With DFT-r2SCAN, we obtain for In<sub>9</sub>Cu<sub>2</sub>Ca in I4<sub>1</sub>/amd a (ρλ)_max (worst transport axis) of 27.3 ×10⁻¹⁶ Ω m².
With DFT-r2SCAN, we obtain for Rh<sub>2</sub>MgY<sub>2</sub> in Immm a (ρλ)_max (worst transport axis) of 19.5 ×10⁻¹⁶ Ω m².
Calculations on CoSc<sub>3</sub> in P2<sub>1</sub>2<sub>1</sub>2<sub>1</sub> with DFT-r2SCAN yield a (ρλ)_max (worst transport axis) of 56.2 ×10⁻¹⁶ Ω m².
With DFT-r2SCAN, we obtain for SrPd2AlSn in P4/nmm a (ρλ)_max (worst transport axis) of 19.5 ×10⁻¹⁶ Ω m².
With DFT-r2SCAN, we obtain for Pt<sub>2</sub>B in Fddd a (ρλ)_max (worst transport axis) of 13.2 ×10⁻¹⁶ Ω m².
With DFT-r2SCAN, we obtain for Sc2MgAl5 in Amm2 a (ρλ)_max (worst transport axis) of 20.3 ×10⁻¹⁶ Ω m².
Calculations on ZnAuAgCu in I-4m2 with DFT-r2SCAN yield a (ρλ)_max (worst transport axis) of 7.99 ×10⁻¹⁶ Ω m².
Calculations on GaHf<sub>4</sub>C<sub>2</sub>Se in P-6m2 with DFT-r2SCAN yield a (ρλ)_max (worst transport axis) of 55.8 ×10⁻¹⁶ Ω m².
Calculations on AlIn<sub>2</sub>Mg in I-4m2 with DFT-r2SCAN yield a (ρλ)_max (worst transport axis) of 8.28 ×10⁻¹⁶ Ω m².
Calculations on ordered W<sub>1.5</sub>Mo<sub>1.5</sub>B<sub>2</sub> in Amm2 with DFT-r2SCAN yield a (ρλ)_max (worst transport axis) of 9.81 ×10⁻¹⁶ Ω m².
Calculations on NbHfAs in Pnma with DFT-r2SCAN yield a (ρλ)_max (worst transport axis) of 25.7 ×10⁻¹⁶ Ω m².
Calculations on Y<sub>6</sub>GeC<sub>2</sub>S<sub>3</sub> in C2/m with DFT-r2SCAN yield a (ρλ)_max (worst transport axis) of 115 ×10⁻¹⁶ Ω m².
Calculations on TiNi<sub>2</sub>S<sub>3</sub> in P2<sub>1</sub>/m with r²SCAN+rVV10 yield a (ρλ)_max (worst transport axis) of 319 ×10⁻¹⁶ Ω m².
Calculations on Al<sub>3</sub>Pt<sub>4</sub>La<sub>2</sub>Ge in P-4m2 with DFT-r2SCAN yield a (ρλ)_max (worst transport axis) of 37.2 ×10⁻¹⁶ Ω m².
With DFT-r2SCAN, we obtain for Zn<sub>4</sub>Cu<sub>15</sub>Si in P4/mmm a (ρλ)_max (worst transport axis) of 9.58 ×10⁻¹⁶ Ω m².
Calculations on Ba5Ag2In in I4/mcm with DFT-r2SCAN yield a (ρλ)_max (worst transport axis) of 66.0 ×10⁻¹⁶ Ω m² and a degree of spin polarization of the current of -9 %.
With DFT-r2SCAN, we obtain for CoFeTi<sub>2</sub> in P4/mmm a (ρλ)_max (worst transport axis) of 11.5 ×10⁻¹⁶ Ω m² and a degree of spin polarization of the current of 68 %.
With DFT-r2SCAN, we obtain for Mo<sub>5</sub>W in Cmmm a (ρλ)_max (worst transport axis) of 7.63 ×10⁻¹⁶ Ω m².
Calculations on Ga<sub>6</sub>AgPd<sub>2</sub> in C2/m with DFT-r2SCAN yield a (ρλ)_max (worst transport axis) of 15.2 ×10⁻¹⁶ Ω m².
With r²SCAN+rVV10, we obtain for Y<sub>3</sub>Sb<sub>2</sub>Se in P-3m1 a (ρλ)_max (worst transport axis) of 37.2 ×10⁻¹⁶ Ω m².
Calculations on InZn<sub>3</sub>Mg<sub>4</sub> in P4/mmm with DFT-r2SCAN yield a (ρλ)_max (worst transport axis) of 9.14 ×10⁻¹⁶ Ω m².
With DFT-r2SCAN, we obtain for BiSc<sub>4</sub>Sb<sub>2</sub>Se in P2/m a (ρλ)_max (worst transport axis) of 26.3 ×10⁻¹⁶ Ω m².
With DFT-r2SCAN, we obtain for Y3Au3Ga8 in C2/m a (ρλ)_max (worst transport axis) of 31.7 ×10⁻¹⁶ Ω m².
Calculations on Ni<sub>2</sub>ZrCa in P4/mmm with DFT-r2SCAN yield a (ρλ)_max (worst transport axis) of 16.7 ×10⁻¹⁶ Ω m².
Calculations on Mn<sub>6</sub>ScCa<sub>2</sub>Si<sub>6</sub> in I4/mmm with DFT-r2SCAN yield a (ρλ)_max (worst transport axis) of 64.8 ×10⁻¹⁶ Ω m².
With DFT-r2SCAN, we obtain for Fe<sub>3</sub>VTi<sub>4</sub> in P4/mmm a (ρλ)_max (worst transport axis) of 32.8 ×10⁻¹⁶ Ω m².
Calculations on HfTiZnIn in P4mm with DFT-r2SCAN yield a (ρλ)_max (worst transport axis) of 30.2 ×10⁻¹⁶ Ω m² and a degree of spin polarization of the current of -9 %.
Calculations on TiNbGeC in P-6m2 with DFT-r2SCAN yield a (ρλ)_max (worst transport axis) of 19.3 ×10⁻¹⁶ Ω m².
With DFT-r2SCAN, we obtain for VCr<sub>2</sub>Te<sub>4</sub> in C2/m a (ρλ)_max (worst transport axis) of 101 ×10⁻¹⁶ Ω m² and a degree of spin polarization of the current of 95 %.
With DFT-r2SCAN, we obtain for RhSc<sub>3</sub>C<sub>4</sub> in Immm a (ρλ)_max (worst transport axis) of 93.7 ×10⁻¹⁶ Ω m².
Calculations on Co3RhAl4 in P4/mmm with DFT-r2SCAN yield a (ρλ)_max (worst transport axis) of 37.6 ×10⁻¹⁶ Ω m² and a degree of spin polarization of the current of 11 %.
Calculations on GaTi<sub>8</sub>Ge<sub>2</sub> in C2/m with DFT-r2SCAN yield a (ρλ)_max (worst transport axis) of 89.9 ×10⁻¹⁶ Ω m².